Task: estimate the DFT-r2SCAN result for Li4(O2)F3 (P-6m2, hexagonal) (remark: the magnetic order is undecided).
Answer: maximum local moment m_max 0.34 Bohr magnetons, Js 0.16 T, absolute value of the spin polarization at EF 100 % and energy change from FM to the most stable non-FM ordering 0.0 meV per magnetic atom

Q: What does r²SCAN+U+rVV10 give for CrRhO2(OH)2 (Pmc2_1, orthorhombic)?
A: The maximum local moment m_max is 2.47 Bohr magnetons, the Js is 0.00 T and the energy change from FM to the most stable non-FM ordering is -1 meV per magnetic atom.

Task: estimate the DFT-PBE result for Mn2Be17 (R-3m, rhombohedral).
Answer: maximum local moment m_max 2.45 Bohr magnetons, Js 0.33 T, absolute value of the spin polarization at EF 28 % and energy change from FM to the most stable non-FM ordering 64 meV per magnetic atom

Task: estimate the r²SCAN+U result for CuNiO2 (I41/amd).
Answer: maximum local moment m_max 1.65 Bohr magnetons, Js 0.00 T and energy change from FM to the most stable non-FM ordering -85 meV per magnetic atom